Simulation summary

Crystal & Space group & Theory & Result \\
\hline
Ag2Ga2Te3Se & C2 & Boltzmann equation in r2SCAN+rVV10 & off-diagonal share of the lattice thermal conductivity at room temperature from r2SCAN Boltzmann transport 8.86 %; ratio of largest to smallest principal lattice thermal conductivity at room temperature from the phonon Boltzmann equation at the r²SCAN level 1.15; r2SCAN BTE phonon thermal conductivity κ_ph in the direction of poorest heat conduction at room temperature 0.95 W/mK; mean fractional phonon linewidth ⟨Γ/ω⟩ at room temperature from vdW-corrected r²SCAN 4.0 %; κ_l,avg (300 K, phonon BTE, r2SCAN) 1.04 W/mK \\
NaGaGe2O6 pyroxene & - & Boltzmann equation in r2SCAN & off-diagonal share of the lattice thermal conductivity at room temperature from r2SCAN Boltzmann transport 15.06 %; ratio of largest to smallest principal lattice thermal conductivity at room temperature from the phonon Boltzmann equation at the r²SCAN level 1.53; minimum over directions of the r2SCAN lattice thermal conductivity (LTC) at room temperature 3.06 W/mK; average phonon linewidth-to-frequency ratio at room temperature from the Boltzmann transport equation with r2SCAN 2.97 %; κ_l,avg (300 K, phonon BTE, r2SCAN) 3.71 W/mK \\
Li2HgGeO4 & I-42m & Boltzmann equation in r2SCAN+rVV10 & off-diagonal share of the lattice thermal conductivity at room temperature from r2SCAN Boltzmann transport 6.83 %; ratio of largest to smallest principal lattice thermal conductivity at room temperature from the phonon Boltzmann equation at the r²SCAN level 1.30; r2SCAN BTE phonon thermal conductivity κ_ph in the direction of poorest heat conduction at room temperature 3.53 W/mK; average phonon linewidth-to-frequency ratio at room temperature from the Boltzmann transport equation with r2SCAN 3.44 %; κ_l,avg (300 K, phonon BTE, r2SCAN) 4.25 W/mK \\
Sr3AsP & P21/c & Boltzmann equation in r2SCAN & off-diagonal share of the lattice thermal conductivity at room temperature from r2SCAN Boltzmann transport 16.57 %; ratio of largest to smallest principal lattice thermal conductivity at room temperature from the phonon Boltzmann equation at the r²SCAN level 1.34; r2SCAN BTE phonon thermal conductivity κ_ph in the direction of poorest heat conduction at room temperature 1.15 W/mK; average phonon linewidth-to-frequency ratio at room temperature from the Boltzmann transport equation with r2SCAN 2.32 %; directionally averaged lattice contribution to the thermal conductivity at room temperature (DFT, r2SCAN) 1.39 W/mK \\